Simulation summary

crystal & symmetry & case & expt. & functional & remark & static k value \\
\hline
Cu2HfTe2S & C2/m & - & - & r2SCAN meta-GGA & - & 14.0 \\
Cu₂Sc₂O₅ & Pna2₁, No. 33 & - & - & r2SCAN and HSE06 & - & 14.5 \\
Sr₅SSe₄ & I4/mmm, No. 139 & at 4 GPa & - & GGA-PBEsol & - & 10.6 \\
Ba₃ZnNb₂O₉ (barium zinc niobate) & P3̄m1, No. 164 & - & Ba(Zn0.3333Nb0.6667)O3 (alloy): static permittivity = 41 (ceramic, microwave frequency) & r2SCANh & - & 49.5 \\
Li₂ZnScInSe₄S & Cm, No. 8 & - & - & GGA-PBEsol & - & 9.1 \\
BaLa₂ZnSe₅ & I4/mcm, No. 140 & on the lattice of BaLa2ZnS5 & - & r2SCAN meta-GGA & doubtful & 16.5 \\
K₂Ca₂(CO₃)₃ & R3, No. 146 & - & - & r2SCAN meta-GGA & - & 7.6 \\
CaY₂S₄ & Pnma, No. 62 & - & - & r2SCAN meta-GGA & - & 14.7 \\